Simulation summary

[DFT (r2SCAN)] SrPdGa3 in Cmcm: real part of the dielectric function at 633 nm = -9.4, imaginary permittivity ε″ at 633 nm = 21
[r²SCAN with HSE06's shift] amorphous Ge34Te34Se32 (remark: a learned potential made the glass): refractive index (1550 nm) = 3.383
[r²SCAN+rVV10] BaMg5Bi4 in P-3m1, (10-12) surface, ending in Mg over Mg and Bi: direction-averaged surface stress (tensile positive) = 0.4 N/m
[r²SCAN with HSE06 band edges] AgBiF4 in P4/mmm, point defect O_F (remark: further charges may be stable): photoluminescence linewidth at 300 K for recombination of a conduction-band electron with the defect in charge state 0 = 0.67 eV
[DFT (r2SCAN)] YbRh2Ge2 in I4/mmm: modulus of rigidity (G) = 66.0 GPa, E-modulus = 169 GPa, Poisson's coefficient ν = 0.28, ρ_calc = 9.95 g/cm³, bulk modulus (K) = 127 GPa, elastic anisotropy index Aᵁ = 0.19
[HSE06 with r²SCAN's spin-orbit shift] 1L-tungsten sulfoselenide/1L-tungsten disulfide: calculated Eg(WS2) = 2.04 eV, calculated Eg(WSeS) = 1.90 eV
[hybrid DFT (HSE06)] sphalerite (ZnS), point defect Cu_Zn (remark: further charges may be stable): zero-phonon transition energy for electron capture by the q = 0 defect = 2.31 eV, relaxation energy for electron capture in charge state 0 = 0.26 eV, average phonon energy for electron capture in charge state 0 = 33 meV, S (Huang–Rhys, lower bound) for e⁻ capture at q = 0 = 7.7, classical CC-diagram barrier to nonradiative electron trapping by a defect of charge 0 = 4.11 eV, photoluminescence peak energy for radiative recombination of a conduction-band electron with the defect in charge state 0 = 2.05 eV
[r²SCAN+rVV10] Tl2PbTe2 in R-3m: energy separation between the two highest valence bands = 0.81 eV